Calculated properties

DFT-PBEsol run on Nb3Pd2 (I4/mmm), biaxial ε_∥ = +3%, (001) plane finished: lowest optical phonon frequency at Γ (imaginary shown as negative) = 73.20 cm⁻¹
r2SCAN+rVV10 with HSE06 band edges run on Rb4Th2(P2Se6)3 (P-1), V_P defect, atomic position 2i: 0.22, 0.09, 0.85 (remark: further charges may be stable) finished: emission linewidth at 300 K for electron capture by the 0 charge state = 0.44 eV
r2SCAN+rVV10 run on amorphous C70Si24H6 at 2.014 g/cm³ (remark: a learned potential made the glass) finished: harmonic vibrational heat capacity per unit mass at 100 K = 0.211 J g⁻¹ K⁻¹, harmonic vibrational heat capacity per unit mass at 150 K = 0.381 J g⁻¹ K⁻¹, harmonic vibrational heat capacity per unit mass at 200 K = 0.542 J g⁻¹ K⁻¹, harmonic vibrational heat capacity per unit mass at 250 K = 0.684 J g⁻¹ K⁻¹, harmonic vibrational heat capacity per unit mass at 300 K = 0.807 J g⁻¹ K⁻¹, harmonic vibrational heat capacity per unit mass at 400 K = 1.00 J g⁻¹ K⁻¹
r2SCAN with HSE06 band edges run on Cd2GeP4 (Pnma), Si_P defect, Wyckoff 4c, x = 0.1, y = 0.25, z = 0.42, in the chemical potential limit that most favors the defect finished: defect formation energy E^f for a mid-gap Fermi level = 0.96 eV
r2SCAN+U run on Na2Mn2Cl3F3 (R32) finished: first-neighbor distance r(Mn–F) = 2.17 angstrom, first-neighbor distance r(Na–F) = 2.40 angstrom, first-neighbor distance r(Mn–Cl) = 2.46 angstrom
DFT-r2SCAN run on CuAu-I ordered InGaAs2 (P-4m2), Te on As's site next to a vacancy of In, an ordered alloy finished: trap level E_t − E_v (0/-1) = 0.06 eV, trap level E_t − E_v (-1/-2) = 0.32 eV
DFT-r2SCAN run on Sc2AlSi (Amm2) finished: formation energy = -0.66 eV per atom
DFT-r2SCAN run on Bi2ZnPdO6 (R3) finished: electron polaron coupling constant α = 1.39, conduction-band polaron binding energy = 59 meV, effective mass of the electron polaron = 0.86 m_0, hole Fröhlich coupling constant = 2.44, binding energy of the hole polaron = 105 meV, m_pol (holes) = 3.2 m_0